Compound; Symmetry; Method; Result; observed
ScZrSnC; P6₃mc, #186; r2SCAN meta-GGA; "dimensionless electron–phonon coupling (EPC) strength λ 0.19; Σλ_ν/λ for the three lowest phonon branches (ν = 1–3) 19 %; superconducting critical temperature Tc 0.00 K; Tc^aniso 0.00 K; electronic specific heat coefficient γ including electron-phonon enhancement 2.7 mJ/(K² mol of formula units); D(EF) including both spins 0.24 per eV per atom"; -
Ca₂Pt₃Si; R3̄m, #166; r2SCAN meta-GGA; "dimensionless electron–phonon coupling (EPC) strength λ 0.47; Σλ_ν/λ for the three lowest phonon branches (ν = 1–3) 28 %; superconducting critical temperature Tc 0.80 K; Tc^aniso 1.2 K; McMillan Tc 0.95 K; critical temperature Tc estimated with the Allen–Dynes equation 0.97 K"; -
LaRu₃B₂; P6/mmm, #191; r2SCAN meta-GGA; "dimensionless electron–phonon coupling (EPC) strength λ 0.68; Σλ_ν/λ for the three lowest phonon branches (ν = 1–3) 43 %; superconducting critical temperature Tc 3.4 K; Tc^aniso 4.3 K; McMillan Tc 4.0 K; critical temperature Tc estimated with the Allen–Dynes equation 4.2 K"; -
WGe2; Pnma; r2SCAN meta-GGA; "dimensionless electron–phonon coupling (EPC) strength λ 0.08; Σλ_ν/λ for the three lowest phonon branches (ν = 1–3) 11 %; superconducting critical temperature Tc 0.00 K; Tc^aniso 0.00 K; electronic specific heat coefficient γ including electron-phonon enhancement 0.87 mJ/(K² mol of formula units); D(EF) including both spins 0.11 per eV per atom"; -
Cu₂ZrIn; Fm3̄m, #225; r2SCAN meta-GGA; "dimensionless electron–phonon coupling (EPC) strength λ 0.32; Σλ_ν/λ for the three lowest phonon branches (ν = 1–3) 50 %; superconducting critical temperature Tc 0.00 K; Tc^aniso 0.00 K; electronic specific heat coefficient γ including electron-phonon enhancement 4.0 mJ/(K² mol of formula units); D(EF) including both spins 0.32 per eV per atom"; -
D022 TiAl₃; -; r2SCAN meta-GGA; "dimensionless electron–phonon coupling (EPC) strength λ 0.17; Σλ_ν/λ for the three lowest phonon branches (ν = 1–3) 26 %; superconducting critical temperature Tc 0.00 K; Tc^aniso 0.00 K; electronic specific heat coefficient γ including electron-phonon enhancement 4.3 mJ/(K² mol of formula units); D(EF) including both spins 0.39 per eV per atom"; -
Li₂AgSn; F4̄3m, #216; r2SCAN meta-GGA; "dimensionless electron–phonon coupling (EPC) strength λ 0.36; Σλ_ν/λ for the three lowest phonon branches (ν = 1–3) 43 %; superconducting critical temperature Tc 0.00 K; Tc^aniso 0.00 K; electronic specific heat coefficient γ including electron-phonon enhancement 3.3 mJ/(K² mol of formula units); D(EF) including both spins 0.26 per eV per atom"; -
GdAl; Pbcm; DFT (PBEsol); "minority-spin electron-phonon coupling constant λ 0.52; minority-spin transport electron-phonon coupling constant 0.51"; -
SrRh₂Sn₂; P4/nmm, #129; r2SCAN meta-GGA; "dimensionless electron–phonon coupling (EPC) strength λ 0.40; Σλ_ν/λ for the three lowest phonon branches (ν = 1–3) 39 %; superconducting critical temperature Tc 0.16 K; Tc^aniso 0.20 K; McMillan Tc 0.19 K; critical temperature Tc estimated with the Allen–Dynes equation 0.19 K"; -
PtSi; Cmcm; r2SCAN meta-GGA; "dimensionless electron–phonon coupling (EPC) strength λ 0.45; Σλ_ν/λ for the three lowest phonon branches (ν = 1–3) 50 %; superconducting critical temperature Tc 0.52 K; Tc^aniso 0.69 K; McMillan Tc 0.69 K; critical temperature Tc estimated with the Allen–Dynes equation 0.70 K"; PtSi (B31, Pnma): superconducting temperature 0.88 K
Laves phase Mg₂Cu₃Si; -; r2SCAN meta-GGA; "dimensionless electron–phonon coupling (EPC) strength λ 0.20; Σλ_ν/λ for the three lowest phonon branches (ν = 1–3) 10 %; superconducting critical temperature Tc 0.00 K; Tc^aniso 0.00 K; electronic specific heat coefficient γ including electron-phonon enhancement 3.6 mJ/(K² mol of formula units); D(EF) including both spins 0.21 per eV per atom"; -
MgTa3Ru4; I4/mmm; r2SCAN meta-GGA; "dimensionless electron–phonon coupling (EPC) strength λ 0.44; Σλ_ν/λ for the three lowest phonon branches (ν = 1–3) 20 %; superconducting critical temperature Tc 0.62 K; Tc^aniso 1.5 K; McMillan Tc 0.70 K; critical temperature Tc estimated with the Allen–Dynes equation 0.71 K"; -
LaMgPdGe2; I-4m2; r2SCAN meta-GGA; "dimensionless electron–phonon coupling (EPC) strength λ 0.27; Σλ_ν/λ for the three lowest phonon branches (ν = 1–3) 30 %; superconducting critical temperature Tc 0.00 K; Tc^aniso 0.00 K; electronic specific heat coefficient γ including electron-phonon enhancement 4.0 mJ/(K² mol of formula units); D(EF) including both spins 0.27 per eV per atom"; -
Sc₄Ru₇Ge₆; Im3̄m, #229; r2SCAN meta-GGA; "dimensionless electron–phonon coupling (EPC) strength λ 0.37; Σλ_ν/λ for the three lowest phonon branches (ν = 1–3) 9 %; superconducting critical temperature Tc 0.17 K; Tc^aniso 0.16 K; McMillan Tc 0.19 K; critical temperature Tc estimated with the Allen–Dynes equation 0.19 K"; -
TiP₂; Pnma, #62; r2SCAN meta-GGA; "dimensionless electron–phonon coupling (EPC) strength λ 0.23; Σλ_ν/λ for the three lowest phonon branches (ν = 1–3) 15 %; superconducting critical temperature Tc 0.00 K; Tc^aniso 0.00 K; electronic specific heat coefficient γ including electron-phonon enhancement 1.7 mJ/(K² mol of formula units); D(EF) including both spins 0.19 per eV per atom"; -
Ti₃TaC₄; Pm3̄m, #221; PBEsol with spin–orbit coupling; "dimensionless electron–phonon coupling (EPC) strength λ 0.37; Σλ_ν/λ for the three lowest phonon branches (ν = 1–3) 19 %; superconducting critical temperature Tc 0.35 K; Tc^aniso 0.41 K; McMillan Tc 0.43 K; critical temperature Tc estimated with the Allen–Dynes equation 0.44 K"; -
CrSi2-type TaGe₂; -; PBEsol with spin–orbit coupling; "dimensionless electron–phonon coupling (EPC) strength λ 0.51; Σλ_ν/λ for the three lowest phonon branches (ν = 1–3) 25 %; superconducting critical temperature Tc 1.4 K; Tc^aniso 1.5 K; McMillan Tc 1.6 K; critical temperature Tc estimated with the Allen–Dynes equation 1.6 K"; superconducting temperature 1.93 K (C40, bulk specimen)
CoNi₃Si₈; Pm3̄m, #221; r2SCAN meta-GGA; "dimensionless electron–phonon coupling (EPC) strength λ 0.16; Σλ_ν/λ for the three lowest phonon branches (ν = 1–3) 32 %; superconducting critical temperature Tc 0.00 K; Tc^aniso 0.00 K; electronic specific heat coefficient γ including electron-phonon enhancement 4.4 mJ/(K² mol of formula units); D(EF) including both spins 0.13 per eV per atom"; -
Ca2Rh5B4; Fmmm; r2SCAN meta-GGA; "dimensionless electron–phonon coupling (EPC) strength λ 0.70; Σλ_ν/λ for the three lowest phonon branches (ν = 1–3) 13 %; superconducting critical temperature Tc 7.5 K; Tc^aniso 10 K; McMillan Tc 8.5 K; critical temperature Tc estimated with the Allen–Dynes equation 8.8 K"; -
Ca3Mg4Ga4; Immm; r2SCAN meta-GGA; "dimensionless electron–phonon coupling (EPC) strength λ 0.43; Σλ_ν/λ for the three lowest phonon branches (ν = 1–3) 27 %; superconducting critical temperature Tc 0.42 K; Tc^aniso 0.49 K; McMillan Tc 0.50 K; critical temperature Tc estimated with the Allen–Dynes equation 0.50 K"; -
Ca2AgSi3; Fmmm; r2SCAN meta-GGA; "dimensionless electron–phonon coupling (EPC) strength λ 0.14; Σλ_ν/λ for the three lowest phonon branches (ν = 1–3) 11 %; superconducting critical temperature Tc 0.00 K; Tc^aniso 0.00 K; electronic specific heat coefficient γ including electron-phonon enhancement 2.0 mJ/(K² mol of formula units); D(EF) including both spins 0.13 per eV per atom"; -
NaPt3B; P6/mmm; PBEsol with spin–orbit coupling; "dimensionless electron–phonon coupling (EPC) strength λ 0.22; Σλ_ν/λ for the three lowest phonon branches (ν = 1–3) 30 %; superconducting critical temperature Tc 0.00 K; Tc^aniso 0.00 K; electronic specific heat coefficient γ including electron-phonon enhancement 4.3 mJ/(K² mol of formula units); D(EF) including both spins 0.30 per eV per atom"; -
Hf2RhAu3; P4mm; PBEsol with spin–orbit coupling; "dimensionless electron–phonon coupling (EPC) strength λ 0.50; Σλ_ν/λ for the three lowest phonon branches (ν = 1–3) 53 %; superconducting critical temperature Tc 0.51 K; Tc^aniso 0.86 K; McMillan Tc 0.64 K; critical temperature Tc estimated with the Allen–Dynes equation 0.65 K"; -